DFT results

Formula, Space group, Theory, Electron density of states mass [m_e], Effective density of conduction states at 300 K [per cm³], Distance to the next conduction band [eV], Hole mass [m_e], Hole density of states mass [m_e], Effective density of valence states at 300 K [per cm³]
Dy2Se3, Pnma, DFT (r2SCAN), 0.43, 7e+18, 0.79, 0.64, 0.72, 1.5e+19